DFT results

1. Cs2Te3 (#36): DFT (r2SCAN) ε_∞ 6.44, lowest optical phonon frequency at Γ 29 cm-1, highest phonon frequency at Γ with the non-analytical term correction 168 cm-1, average polar-mode frequency ⟨ω⟩ 56 cm-1
2. triclinic bismuth orthotantalate: DFT (r2SCAN) ε_∞ 5.57, lowest optical phonon frequency at Γ 47 cm-1, highest phonon frequency at Γ with the non-analytical term correction 913 cm-1
3. Y2Ti3MoO12 (#14): DFT (r2SCAN) ε_∞ 5.66, minimum optical vibrational frequency 69 cm-1, highest phonon frequency at Γ with the non-analytical term correction 904 cm-1
4. LiRaLaCl6 (P3): DFT (r2SCAN) ε_∞ 3.30
5. RbNaO (#129): DFT (r2SCAN) ε_∞ 3.11, minimum optical vibrational frequency 83 cm-1, highest phonon frequency at Γ with the non-analytical term correction 402 cm-1, Na vibrational wavenumber (in phase with its own images) 223 cm-1
6. CdAlBO4 (#82): DFT (r2SCAN) ε_∞ 3.07, lowest optical phonon frequency at Γ 132 cm-1, highest phonon frequency at Γ with the non-analytical term correction 1072 cm-1
7. Rb3LuGe3O9 (P1): DFT (r2SCAN) ε_∞ 2.84, lowest optical phonon frequency at Γ 24 cm-1, highest phonon frequency at Γ with the non-analytical term correction 841 cm-1
8. Rb2W4O13 (#168): DFT (r2SCAN) ε_∞ 4.43, lowest optical phonon frequency at Γ 33 cm-1, highest phonon frequency at Γ with the non-analytical term correction 990 cm-1, average polar-mode frequency ⟨ω⟩ 110 cm-1
9. YTiNbO6 (#14): DFT (r2SCAN) ε_∞ 5.36, minimum optical vibrational frequency 67 cm-1, highest phonon frequency at Γ with the non-analytical term correction 865 cm-1
10. thorium nitride chloride (#129): DFT (r2SCAN) ε_∞ 5.49
11. β-bismuth sesquioxide: DFT (r2SCAN) ε_∞ 5.72, lowest optical phonon frequency at Γ 30 cm-1, highest phonon frequency at Γ with the non-analytical term correction 646 cm-1, average polar-mode frequency ⟨ω⟩ 82 cm-1
12. NaAlF4 (Pnc2): DFT (r2SCAN) ε_∞ 1.86, minimum optical vibrational frequency 89 cm-1, highest phonon frequency at Γ with the non-analytical term correction 834 cm-1, reciprocal effective permittivity for polarons (1/ε∞ − 1/ε0) 0.378
13. BaSrO2 (R-3m): DFT (r2SCAN) ε_∞ 3.74, lowest optical phonon frequency at Γ 77 cm-1, highest phonon frequency at Γ with the non-analytical term correction 438 cm-1, average polar-mode frequency ⟨ω⟩ 143 cm-1
14. Y2OS2 (#14): DFT (r2SCAN) ε_∞ 5.74, lowest optical phonon frequency at Γ 84 cm-1, highest phonon frequency at Γ with the non-analytical term correction 516 cm-1
15. KNa2Al3F12 (#5): DFT (r2SCAN) ε_∞ 1.74, minimum optical vibrational frequency 50 cm-1, highest phonon frequency at Γ with the non-analytical term correction 793 cm-1, reciprocal effective permittivity for polarons (1/ε∞ − 1/ε0) 0.366
16. cadmium carbodiimide (#166): DFT (r2SCAN) ε_∞ 4.14, lowest optical phonon frequency at Γ 194 cm-1, highest phonon frequency at Γ with the non-analytical term correction 2218 cm-1
17. CsNb2O5F (Cc): DFT (r2SCAN) ε_∞ 4.17, lowest optical phonon frequency at Γ 11 cm-1, highest phonon frequency at Γ with the non-analytical term correction 916 cm-1, average polar-mode frequency ⟨ω⟩ 14 cm-1
18. Tl2LaICl4 (P4/mmm): DFT (PBEsol) ε_∞ 5.04, lowest optical phonon frequency at Γ 15 cm-1, highest phonon frequency at Γ with the non-analytical term correction 240 cm-1
19. ZnIBr3 (#70): DFT (r2SCAN) ε_∞ 4.20
20. LuOCl (R-3m): DFT (r2SCAN) ε_∞ 3.43
21. ScTaS4 (#10): DFT (r2SCAN) ε_∞ 9.92, minimum optical vibrational frequency -119 cm-1, highest phonon frequency at Γ with the non-analytical term correction 371 cm-1, largest principal refractive index 3.76, largest principal value of Z*(Sc) 5.96 e
22. tetragonal BiOBr (P4/nmm): DFT (r2SCAN) ε_∞ 5.93
23. NaBiF6 (R-3): DFT (r2SCAN) ε_∞ 2.08, lowest optical phonon frequency at Γ 87 cm-1, highest phonon frequency at Γ with the non-analytical term correction 598 cm-1
24. potassium lanthanum sulfide (#166): DFT (r2SCAN) ε_∞ 4.35, lowest optical phonon frequency at Γ 95 cm-1, highest phonon frequency at Γ with the non-analytical term correction 290 cm-1, lowest IR-active phonon frequency 150 cm-1, birefringence Δn at zero frequency 1.04